Compound, Space group, Case, Functional, Result
InGeSe3, "P-31m, #162", -, HSE06+SOC, undoped conductivity σ divided by scattering time τ at 900 K 0.0017 ×10¹⁸ per Ω m s
Zr3Fe3BeSi2, P-62m, "double counting: fixed, bands: r2scan, kelvin: 600", r²SCAN+DMFT at 600 K with a fixed double counting, relative DMFT spectral weight of the magnetic ions at the poorer gap edge (taken as 0 for no gap or a gap set by a wide band) 0.00 %
BaMgF4 (010) (Cmc2_1) with a Li2O (111) (Fm-3m) overlayer, -, -, r²SCAN+rVV10, ideal work of separation (W_sep) 0.523 J m-2; minimum atom–atom distance between film and substrate 1.85 Å; potential step due to the interface dipole -0.553 eV
Ga2ZnMg6, "C2/m, #12", -, r²SCAN, partial DOS of Zn 3d states at E_F per eV and Zn atom 0.008; partial DOS of Ga 4s states at E_F per eV and Ga atom 0.071; partial DOS of Ga 4p states at E_F per eV and Ga atom 0.50
Pa2In4O11, "P2, #3", -, r²SCAN, crystallographic density D_x 8.21 g/cm^3; E_coh per atom 5.73 eV/atom
NiTl2Li2F6, "R-3m, #166", -, HSE06, theoretical E_g^dir 5.25 eV; theoretical band gap in the presence of spin-orbit coupling 5.05 eV
hcp Tl, -, -, r²SCAN, volume-normalised absorption cross-section of a small spherical particle in water over 400–700 nm 8.4 μm²/μm³; volume-normalised absorption cross-section of a small spherical particle in water over 700–1350 nm 2.9 μm²/μm³
GeSeS, "P2_1/c, #14", "missing Se atom, in the growth that favours it most", r²SCAN+rVV10 with HSE06 band edges, formation energy ΔE_f with the Fermi level at the center of the bandgap 1.48 eV